DFT results

With r2SCAN meta-GGA, we obtain for YSc2Se (space group Cmcm) a modulus of rigidity (G) of 47.1 GPa, an E of 115 GPa, a Poisson's ratio ν of 0.22, a density of 4.62 g/cm³, a bulk modulus of 68.6 GPa and a universal anisotropy index (5G_V/GR + KV/KR − 6) of 0.32. With r2SCAN meta-GGA, we obtain for Nb2SnTa (space group Ama2) a modulus of rigidity (G) of 37 GPa and an E of 103 GPa. With r²SCAN+rVV10, we obtain for IrLa2 (space group P-3m1) a modulus of rigidity (G) of 11.2 GPa, an E of 29.5 GPa, a Poisson's ratio ν of 0.32, a density of 7.55 g/cm³, a bulk modulus of 22.3 GPa and a universal anisotropy index (5G_V/GR + KV/KR − 6) of 4.0. Calculations on Fe3Ni2O24P6Sb (space group R3) with r²SCAN+U yield a modulus of rigidity (G) of 60.8 GPa, an E of 160 GPa, a Poisson's ratio ν of 0.32, a density of 3.73 g/cm³, a bulk modulus of 143 GPa and a universal anisotropy index (5G_V/GR + KV/KR − 6) of 0.10. Calculations on FePt2Al4 (space group R-3m) with r2SCAN meta-GGA yield a modulus of rigidity (G) of 71.4 GPa, an E of 186 GPa, a Poisson's ratio ν of 0.30, a density of 8.79 g/cm³, a bulk modulus of 155 GPa and a universal anisotropy index (5G_V/GR + KV/KR − 6) of 0.08. Calculations on BiMgO6Pt (space group P42nm) with r2SCAN meta-GGA yield a modulus of rigidity (G) of 70.9 GPa, an E of 186 GPa, a Poisson's ratio ν of 0.31, a density of 8.22 g/cm³, a bulk modulus of 165 GPa and a universal anisotropy index (5G_V/GR + KV/KR − 6) of 2.3. Calculations on NiO6Pt3 (space group Pbam) with r²SCAN+U yield a modulus of rigidity (G) of 77 GPa and an E of 208 GPa. With r2SCAN meta-GGA, we obtain for YSc2Rh (space group Pnma) a modulus of rigidity (G) of 18.6 GPa, an E of 51.2 GPa, a Poisson's ratio ν of 0.38, a density of 5.03 g/cm³, a bulk modulus of 69.6 GPa and a universal anisotropy index (5G_V/GR + KV/KR − 6) of 2.9. Calculations on As2Au (space group C2/c) with r2SCAN meta-GGA yield a modulus of rigidity (G) of 22.6 GPa, an E of 61.3 GPa, a Poisson's ratio ν of 0.35, a density of 8.78 g/cm³, a bulk modulus of 57.6 GPa and a universal anisotropy index (5G_V/GR + KV/KR − 6) of 2.6. Calculations on BaCoSi (space group P4/nmm) with r²SCAN+rVV10 yield a modulus of rigidity (G) of 17.7 GPa, an E of 45.1 GPa, a Poisson's ratio ν of 0.27, a density of 4.90 g/cm³, a bulk modulus of 28.4 GPa and a universal anisotropy index (5G_V/GR + KV/KR − 6) of 8.7. Calculations on As5SSc6 (space group C2/m) with r2SCAN meta-GGA yield a modulus of rigidity (G) of 65 GPa and an E of 159 GPa. Calculations on ordered Ba0.5Sr0.5Zn2 (space group Imm2) with r2SCAN meta-GGA yield a modulus of rigidity (G) of 10.7 GPa, an E of 29.3 GPa, a Poisson's ratio ν of 0.36, a density of 5.46 g/cm³, a bulk modulus of 35.1 GPa and a universal anisotropy index (5G_V/GR + KV/KR − 6) of 1.2. Calculations on C16H36Ag2N8O8 (space group P-1) with r²SCAN+rVV10 yield a modulus of rigidity (G) of 7.3 GPa, an E of 19.4 GPa, a Poisson's ratio ν of 0.32, a density of 2.03 g/cm³, a bulk modulus of 15.8 GPa and a universal anisotropy index (5G_V/GR + KV/KR − 6) of 2.0. Calculations on Ag2F4O2Ru (space group C2/m) with r²SCAN+rVV10 yield a modulus of rigidity (G) of 7.1 GPa, an E of 19.6 GPa, a Poisson's ratio ν of 0.38, a density of 5.76 g/cm³, a bulk modulus of 25.7 GPa and a universal anisotropy index (5G_V/GR + KV/KR − 6) of 4.2. With r2SCAN meta-GGA, we obtain for Mo3Ta2Ti (space group P4/mmm) a modulus of rigidity (G) of 44.5 GPa, an E of 125 GPa, a Poisson's ratio ν of 0.40, a density of 11.8 g/cm³, a bulk modulus of 216 GPa and a universal anisotropy index (5G_V/GR + KV/KR − 6) of 0.93. Calculations on Y2Rh6P (space group Fm-3m) with r2SCAN meta-GGA yield a modulus of rigidity (G) of 57.9 GPa, an E of 157 GPa, a Poisson's ratio ν of 0.36, a density of 9.41 g/cm³, a bulk modulus of 183 GPa and a universal anisotropy index (5G_V/GR + KV/KR − 6) of 0.07. Calculations on Nb3Mn8In (space group Cm) with r2SCAN meta-GGA yield a modulus of rigidity (G) of 80.4 GPa, an E of 185 GPa, a Poisson's ratio ν of 0.15, a density of 7.68 g/cm³, a bulk modulus of 87.4 GPa and a universal anisotropy index (5G_V/GR + KV/KR − 6) of 0.13. With r2SCAN meta-GGA, we obtain for Pt2NiIn (space group I4/mmm) a modulus of rigidity (G) of 63.8 GPa, an E of 173 GPa, a Poisson's ratio ν of 0.35, a density of 15.3 g/cm³, a bulk modulus of 194 GPa and a universal anisotropy index (5G_V/GR + KV/KR − 6) of 0.46. With r2SCAN meta-GGA, we obtain for MnMo5Nb6 (space group Immm) a modulus of rigidity (G) of 78.6 GPa, an E of 207 GPa, a Poisson's ratio ν of 0.32, a density of 9.14 g/cm³, a bulk modulus of 192 GPa and a universal anisotropy index (5G_V/GR + KV/KR − 6) of 0.52. With r2SCAN meta-GGA, we obtain for Ca4O9Ta2 (space group P3c1) a modulus of rigidity (G) of 66 GPa and an E of 171 GPa. With r2SCAN meta-GGA, we obtain for GaGeMg4Pt2 (space group P-4m2) a modulus of rigidity (G) of 34 GPa and an E of 92 GPa. With r2SCAN meta-GGA, we obtain for MoV3W2 (space group P-3m1) a modulus of rigidity (G) of 59 GPa and an E of 165 GPa. Calculations on B6KO2Sc2Ti2 (space group P-3m1) with r2SCAN meta-GGA yield a modulus of rigidity (G) of 118 GPa and an E of 289 GPa. With r2SCAN meta-GGA, we obtain for Al4Ga2PdY (space group P4/mmm) a modulus of rigidity (G) of 53.0 GPa, an E of 135 GPa, a Poisson's ratio ν of 0.27, a density of 5.08 g/cm³, a bulk modulus of 99.8 GPa and a universal anisotropy index (5G_V/GR + KV/KR − 6) of 0.42.